Computed values

r²SCAN+rVV10 predicts that orthorhombic PdTe2Se4 (space group Cmmm) has an atomic volume of 26.9 Å³/atom. r2SCAN meta-GGA predicts that tetragonal Hf2ZrMo (space group P4/mmm) has an average net Bader charge per Hf atom of 0.57 e, an average net Bader charge per Zr atom of 0.22 e and an average net Bader charge per Mo atom of -1.36 e. HSE06 hybrid DFT gives rhombohedral AgSbTeSe (space group R3m) a calculated smallest direct gap of 1.17 eV. HSE06 hybrid DFT predicts that electrons in TmAuSn (space group F-43m) has a Seebeck coefficient at 600 K and a carrier concentration of 1e+18 cm⁻³ of -5 uV/K, a Seebeck coefficient at 600 K and a carrier concentration of 1e+19 cm⁻³ of -94 uV/K, a Seebeck coefficient at 600 K and a carrier concentration of 1e+20 cm⁻³ of -195 uV/K and a Seebeck coefficient at 600 K and a carrier concentration of 1e+21 cm⁻³ of -61 uV/K. optB88-vdW gives monoclinic selenious anhydride (SeO2) (space group C2/c) (remark: doubtful: it relaxed to a cell whose proportions differ from the given one's by over 8%) a minimum optical phonon frequency ω_min at the Γ point (imaginary modes negative) of 102.2 cm^-1. r2SCAN meta-GGA predicts that triclinic BaLaZnRuO6 (space group P1) has a mass density of 6.99 g/cm3, an E_hull (compound itself excluded from the hull) of 20 meV/atom and a crystal binding energy relative to isolated atoms of 5.43 eV per atom. r2SCAN meta-GGA predicts that trigonal BiMgIO6 (space group P312) (300 K) has a size of cubic forces relative to harmonic forces in per cent for classical thermal motion of 14, a percent of heat-carrying phonon scattering due to four-phonon processes of 7 and a wave-like tunneling share of κL in percent of 5. r2SCAN meta-GGA gives monoclinic Ca2Si9B36C (space group Cm) an elastic tensor component C46 of 2.5 GPa. r2SCAN meta-GGA gives hexagonal Ta2Co3Ga (space group P63/mmc) a DOS(EF) of 0.71 per eV per atom. r²SCAN+rVV10 gives hexagonal boron nitride (BN) (space group P63/mmc) (remark: has imaginary modes) a lowest phonon frequency ω_min (imaginary shown as negative) of -48 cm^-1, a highest phonon frequency ω_max of 1618 cm^-1 and a highest zone-centre LO frequency of 1618 cm^-1. Measurements on BN (cubic, F-43m) find a zone-centre LO phonon of 1304 cm⁻¹ (polycrystal, 300 K, Raman). r²SCAN with HSE06 band edges gives K_Ba in monoclinic BaGa2Si2O8 (space group C2/c) (remark: further charges may be stable) an ε(0/−) − Ev of 1.59 eV and an Ec − ε(0/−) of 4.41 eV. r²SCAN+rVV10 gives AgIn5S8 (space group C2) an Ag 4d orbital occupancy per atom of 9.8, a VBM-referenced center of mass of the occupied Ag 4d partial DOS of -2.66 eV, an In 5s orbital occupancy per atom of 0.9, a VBM-referenced center of mass of the occupied In 5s partial DOS of -6.66 eV, an In 5p orbital occupancy per atom of 1.5 and a S 3p orbital occupancy per atom of 4.6.